Computed values

We ran DFT-r2SCAN on hexagonal RuZn15 in No. 187 and found that its density of states at the Fermi energy is 0.28 per eV per atom.
We ran DFT-r2SCAN on BaNiIn6 in P4/mmm and found that its density of states at the Fermi energy is 0.32 per eV per atom.
We ran DFT-r2SCAN on Y4Rh3Ag in P4/mmm and found that its density of states at the Fermi energy is 0.53 per eV per atom.
We ran r2SCAN+U+rVV10 on monoclinic Cr(SO4)2Br in No. 12 and found that its density of states at the Fermi energy is 0.26 per eV per atom.
When tetragonal MgCo2In5 in No. 84 is calculated with DFT-r2SCAN, the density of states at the Fermi energy is 0.12 per eV per atom.
When hexagonal LaCuGa in No. 187 is calculated with DFT-r2SCAN, the density of states at the Fermi energy is 0.52 per eV per atom.
We ran DFT-r2SCAN on monoclinic V2Ru3Ir in No. 10 and found that its density of states at the Fermi energy is 0.77 per eV per atom.
We ran DFT-r2SCAN on orthorhombic LiCaSi2 in No. 62 and found that its density of states at the Fermi energy is 0.35 per eV per atom.
When tetragonal BaMgAgSn2 in No. 119 is calculated with DFT-r2SCAN, the density of states at the Fermi energy is 0.25 per eV per atom.
We ran DFT-r2SCAN on hexagonal SrMgPd in No. 189 and found that its density of states at the Fermi energy is 0.36 per eV per atom.
When tetragonal LaY2Mg in No. 123 is calculated with DFT-r2SCAN, the density of states at the Fermi energy is 0.82 per eV per atom.
When monoclinic NiVO4 in No. 12 is calculated with r2SCAN+U, the density of states at the Fermi energy is 0.17 per eV per atom.
We ran DFT-r2SCAN on Sc2MnGeC in P4/mmm and found that its density of states at the Fermi energy is 0.15 per eV per atom.
When tetragonal YSc2CBi in No. 123 is calculated with DFT-r2SCAN, the density of states at the Fermi energy is 0.66 per eV per atom.
When monoclinic La6BiAs2Te3 in No. 12 is calculated with r2SCAN+rVV10, the density of states at the Fermi energy is 0.41 per eV per atom.
We ran DFT-r2SCAN on orthorhombic BaMg10Ag2 in No. 69 and found that its density of states at the Fermi energy is 0.57 per eV per atom.